Simulation summary

r2SCAN predicts that cubic CGa<sub>2</sub>Sc<sub>6</sub> (Fm-3m) has a real part of the dielectric function at 633 nm of -2.1 and an imaginary permittivity ε″ at 633 nm of 20.